DFT results

## Pd3Sc2Te3 (space group Imm2, orthorhombic)
r2SCAN, of the electrons alone, at long wavelengths results
birefringence: 0.111
refractive index: 3.864

## KCuZnS2 (space group I-4m2, tetragonal)
r2SCAN, of the electrons alone results
birefringence: 0.247
refractive index: 2.246

## tin(II) sulfate (SnSO4) (space group Pnma, orthorhombic)
HSE06, of the electrons alone, at long wavelengths results
birefringence: 0.078
refractive index: 1.695

## KPb2SbTe4 (space group C2/m, monoclinic)
r2SCAN, of the electrons alone results
birefringence: 0.920
refractive index: 4.261